Q: What does r²SCAN give for Pd5Pt4Ga4 (I4/m)?
A: The reflectance at 450 nm is 48 %, the reflectance at 550 nm is 56 %, the reflectance at 633 nm is 60 % and the reflectance at 650 nm is 60 %.

Task: estimate the r²SCAN result for Ca4Au5Si2 (P2/m).
Answer: reflectance at 450 nm 44 %, reflectance at 550 nm 53 %, reflectance at 633 nm 56 % and reflectance at 650 nm 55 %

Q: What does r²SCAN give for La6PtAg5 (Cmmm)?
A: The reflectance at 450 nm is 47 %, the reflectance at 550 nm is 54 %, the reflectance at 633 nm is 49 % and the reflectance at 650 nm is 49 %.

Task: estimate the r²SCAN result for AgGa3 (Pm-3m).
Answer: reflectance at 450 nm 86 %, reflectance at 550 nm 85 %, reflectance at 633 nm 81 % and reflectance at 650 nm 82 %

Task: estimate the r²SCAN result for Zr2Zn2Sn (Cmmm).
Answer: reflectance at 450 nm 49 %, reflectance at 550 nm 49 %, reflectance at 633 nm 54 % and reflectance at 650 nm 55 %

Q: What does r²SCAN give for Ti2CuSb3 (P-4m2)?
A: The reflectance at 450 nm is 53 %, the reflectance at 550 nm is 49 %, the reflectance at 633 nm is 46 % and the reflectance at 650 nm is 47 %.

Task: estimate the r²SCAN result for Ba2RhZn (P21/m).
Answer: reflectance at 450 nm 55 %, reflectance at 550 nm 48 %, reflectance at 633 nm 46 % and reflectance at 650 nm 46 %

Q: What does r²SCAN give for Ti4Ag3 (I4/mmm)?
A: The reflectance at 450 nm is 64 %, the reflectance at 550 nm is 62 %, the reflectance at 633 nm is 61 % and the reflectance at 650 nm is 62 %.

Q: What does r²SCAN give for BaMgAu2Ga (I-4m2)?
A: The reflectance at 450 nm is 49 %, the reflectance at 550 nm is 64 %, the reflectance at 633 nm is 69 % and the reflectance at 650 nm is 70 %.

Q: What does r²SCAN give for Ba3Rh3In (Cmcm)?
A: The reflectance at 450 nm is 51 %, the reflectance at 550 nm is 49 %, the reflectance at 633 nm is 50 % and the reflectance at 650 nm is 51 %.

Task: estimate the r²SCAN result for ZrPt5Ga (P4/mmm).
Answer: reflectance at 450 nm 65 %, reflectance at 550 nm 62 %, reflectance at 633 nm 59 % and reflectance at 650 nm 58 %

Q: What does r²SCAN give for DyNi4B (P6/mmm)?
A: The reflectance at 450 nm is 58 %, the reflectance at 550 nm is 62 %, the reflectance at 633 nm is 63 % and the reflectance at 650 nm is 62 %.

Q: What does r²SCAN give for YbMnSi (Pnma)?
A: The reflectance at 450 nm is 49 %, the reflectance at 550 nm is 46 %, the reflectance at 633 nm is 50 % and the reflectance at 650 nm is 50 %.

Task: estimate the r²SCAN result for Y2Pt2Si (C2/c).
Answer: reflectance at 450 nm 41 %, reflectance at 550 nm 49 %, reflectance at 633 nm 52 % and reflectance at 650 nm 53 %

Q: What does r²SCAN give for LaMg2AgAu4 (R-3m)?
A: The reflectance at 450 nm is 59 %, the reflectance at 550 nm is 67 %, the reflectance at 633 nm is 69 % and the reflectance at 650 nm is 68 %.

Task: estimate the r²SCAN result for LiPtF6 (R-3).
Answer: reflectance at 450 nm 11 %, reflectance at 550 nm 17 %, reflectance at 633 nm 14 % and reflectance at 650 nm 13 %

Task: estimate the r²SCAN result for Ta2WSi6 (C222).
Answer: reflectance at 450 nm 53 %, reflectance at 550 nm 51 %, reflectance at 633 nm 51 % and reflectance at 650 nm 50 %

Task: estimate the r²SCAN result for La4CoSnSb (Cmcm).
Answer: reflectance at 450 nm 40 %, reflectance at 550 nm 46 %, reflectance at 633 nm 44 % and reflectance at 650 nm 44 %

Task: estimate the r²SCAN result for CaMg2In3 (P63/mmc).
Answer: reflectance at 450 nm 76 %, reflectance at 550 nm 77 %, reflectance at 633 nm 80 % and reflectance at 650 nm 79 %

Q: What does r²SCAN give for Zr4Ni2Al5 (P2/m)?
A: The reflectance at 450 nm is 54 %, the reflectance at 550 nm is 54 %, the reflectance at 633 nm is 55 % and the reflectance at 650 nm is 55 %.

Q: What does r²SCAN give for SrAuSi2 (P21/m)?
A: The reflectance at 450 nm is 46 %, the reflectance at 550 nm is 46 %, the reflectance at 633 nm is 51 % and the reflectance at 650 nm is 51 %.

Q: What does r²SCAN give for Ba2Ag4In3Sn (P-4m2)?
A: The reflectance at 450 nm is 51 %, the reflectance at 550 nm is 66 %, the reflectance at 633 nm is 67 % and the reflectance at 650 nm is 68 %.

Task: estimate the r²SCAN result for Ca3MgCu2 (C2/m).
Answer: reflectance at 450 nm 62 %, reflectance at 550 nm 70 %, reflectance at 633 nm 71 % and reflectance at 650 nm 72 %

Q: What does r²SCAN give for IrPtGe6S2 (P-1)?
A: The reflectance at 450 nm is 48 %, the reflectance at 550 nm is 48 %, the reflectance at 633 nm is 47 % and the reflectance at 650 nm is 46 %.

Q: What does r²SCAN give for Sc4RuCu2 (R-3m)?
A: The reflectance at 450 nm is 47 %, the reflectance at 550 nm is 43 %, the reflectance at 633 nm is 47 % and the reflectance at 650 nm is 48 %.

Q: What does r2SCAN+rVV10 give for Y4Te2SeS (P2/m)?
A: The reflectance at 450 nm is 25 %, the reflectance at 550 nm is 41 %, the reflectance at 633 nm is 49 % and the reflectance at 650 nm is 51 %.

Q: What does r²SCAN give for HfPd2Zn3 (P6/mmm)?
A: The reflectance at 450 nm is 50 %, the reflectance at 550 nm is 50 %, the reflectance at 633 nm is 55 % and the reflectance at 650 nm is 56 %.

Q: What does r²SCAN give for Au3Ge4 (C2/m)?
A: The reflectance at 450 nm is 68 %, the reflectance at 550 nm is 70 %, the reflectance at 633 nm is 71 % and the reflectance at 650 nm is 71 %.

Task: estimate the r2SCAN+rVV10 result for La4SnBiTe2 (P2/m).
Answer: reflectance at 450 nm 34 %, reflectance at 550 nm 36 %, reflectance at 633 nm 34 % and reflectance at 650 nm 34 %

Task: estimate the r²SCAN result for Sr2MgRh4Sb3 (P-4m2).
Answer: reflectance at 450 nm 47 %, reflectance at 550 nm 55 %, reflectance at 633 nm 52 % and reflectance at 650 nm 52 %

Q: What does r²SCAN give for Mg5Pt4In (P4/mmm)?
A: The reflectance at 450 nm is 64 %, the reflectance at 550 nm is 71 %, the reflectance at 633 nm is 73 % and the reflectance at 650 nm is 74 %.

Task: estimate the r²SCAN result for Ca3Ga2Sn4 (C2/m).
Answer: reflectance at 450 nm 60 %, reflectance at 550 nm 54 %, reflectance at 633 nm 52 % and reflectance at 650 nm 52 %